DFT results

| Crystal | Space group | Functional | (ρλ)_max (worst transport axis) [×10⁻¹⁶ Ω m²] | Degree of transport spin polarisation [%] |
|---|---|---|---|---|
| Zr3La2Ge4 | P2_1/c, #14 | r²SCAN | 43.0 | 14 |